formula	symmetry	functional	result
LuNpO3	Pnma, #62	r²SCAN+U	net magnetization 0.00 μB/atom
Ag5LaSe4	Immm, #71	r2SCAN meta-GGA	ε1 at 633 nm 9.6; imaginary dielectric function ε2(633 nm) 3.2
PbTh	I41/amd, #141	r2SCAN meta-GGA	R at λ = 450 nm 58 %; R at λ = 550 nm 59 %; R at λ = 633 nm 58 %; R at λ = 650 nm 58 %
Mn3P4V	Pm, #6	r2SCAN meta-GGA	modulus of rigidity (G) 95 GPa; Young's modulus of elasticity 171 GPa